compound  space group  theory  result
aluminium  -  r²SCAN+rVV10  unit cell volume (4 atoms) 63.31 Å³
YRh3C  Pm-3m  PET-OMAD-S (machine-learned potential)  unit cell volume 69.88 Å³; number of atoms in the cell 5
MoAlGe  P3₂12, #153  SCAN  unit cell volume 132.9 Å³; number of atoms in the cell 9
ZrSeSBr₂  P-1, #2  r²SCAN+rVV10  unit cell volume (10 atoms) 273.1 Å³
Co4GeSi3  R3  PET-OMat-S (machine-learned potential)  unit cell volume (hexagonal axes) 270.1 Å³; number of formula units Z 3
Ir₂ZnAl  P4/mmm, #123  DFT-PBEsol  unit cell volume (Z = 1) 53.36 Å³
SrMgGa4  P-6m2  r²SCAN+SOC  unit cell volume 126.9 Å³; number of formula units Z 1
dichlorodioxomolybdenum(VI)  Cc, #9  r²SCAN+rVV10  unit cell volume 416.7 Å³; number of formula units Z 4
LiHfNiAl  F-43m  DFT-r2SCAN  unit cell volume (Z = 4) 224.0 Å³
La3RhSn2  Pnma  DFT-r2SCAN  unit cell volume 721.9 Å³; number of formula units Z 4
Fe4Co  C2/m  DFT-r2SCAN  unit cell volume (Z = 4) 230.2 Å³
GdNi₄As₂  P4₂/mnm, #136  PET-OMat-S (machine-learned potential)  unit cell volume 199.7 Å³; number of atoms in the cell 14
MoCrSb4  Cm  DFT-r2SCAN  unit cell volume (12 atoms) 262.3 Å³
Ti₂TaAl₉  Fmmm, #69  DFT-PBEsol  unit cell volume 747.4 Å³; number of atoms in the cell 48
ZnIn₂SnP₄  I-42m, #121  r²SCAN+rVV10  unit cell volume 382.4 Å³; number of formula units Z 2
Rb₂KSnF₆  R-3m, #166  DFT-r2SCAN  unit cell volume (hexagonal axes, Z = 6) 1265 Å³
TiW₃  P4/mmm, #123  LAK  unit cell volume (4 atoms) 65.71 Å³; volume per atom 16.43 Å³
Zr₂₃NbN₁₂  Pmm2, #25  DFT-r2SCAN  unit cell volume 576.4 Å³; number of formula units Z 1; volume per atom 16.01 Å³
NaGaBr₂Cl₂  Cmcm, #63  r²SCAN+rVV10  unit cell volume 667.9 Å³; number of atoms in the cell 24
Zn₃SSeTe  P3m1, #156  PET-OMat-S+D3(BJ) (machine-learned potential)  unit cell volume (Z = 2) 280.2 Å³
Li6Hf2O7  C2/c  DFT-PBE  unit cell volume (60 atoms) 624.5 Å³
Gd₃Co₂Sn₇  P-1, #2  PBE+U  unit cell volume (Z = 1) 282.7 Å³; volume per atom 23.56 Å³
AgCuZnSiSe₄  I-4, #82  DFT-PBEsol  unit cell volume (Z = 2) 353.5 Å³
MoNi3  Pmmn  MACE-MPA-0 (machine-learned potential)  unit cell volume 95.82 Å³; number of atoms in the cell 8; volume per atom 11.98 Å³